Simulation summary

## MoCo5 (P-62m)
DFT (r2SCAN) results
product of resistivity and electron mean free path along the least favourable axis: 11.0 ×10⁻¹⁶ Ω m²
spin polarization P of the electric current: -7 %

## Ag2AuGe (#15)
DFT (r2SCAN) results
product of resistivity and electron mean free path along the least favourable axis: 15.8 ×10⁻¹⁶ Ω m²

## La2Ag2Al3 (#12)
DFT (r2SCAN) results
product of resistivity and electron mean free path along the least favourable axis: 24.3 ×10⁻¹⁶ Ω m²

## Ca2ZnAl (#123)
DFT (r2SCAN) results
product of resistivity and electron mean free path along the least favourable axis: 24.1 ×10⁻¹⁶ Ω m²